Computed values

Formula; Symmetry; Method; Film's extinction coefficient k at 193 nm; Film's refractive index n at 193 nm
Ca2TeBr2; P-3m1; r²SCAN with the gap of HSE06, with independent particles; 1.06; 2.48
cubic Ni4MgY; F-43m, #216; r²SCAN, with independent particles; 2.08; 0.78
perovskite ScTbO3; -; r²SCAN with the gap of HSE06, with independent particles; 0.04; 2.69
orthorhombic GaBa3S4Cl; Pnma, #62; r²SCAN with the gap of HSE06, with independent particles; 1.31; 2.59